First-principles data

compound, space group, system, functional, "adhesion energy per unit area on MgO(001) from a machine-learned interatomic potential (geometry optimized with the same potential, not DFT) [J m⁻²]", "ratio of work of adhesion to work of cohesion for the interface with MgO(001) (relaxed and evaluated with a machine-learning interatomic potential, without DFT relaxation)", "interfacial energy with MgO(001) from a machine-learning potential (structure relaxed with the potential, not DFT) [J m⁻²]"
Ta3N, "P6_322, no. 182", partner: MgO(001), "a learned potential, on a structure that it relaxed and DFT didn't", 1.38, 0.22, 2.97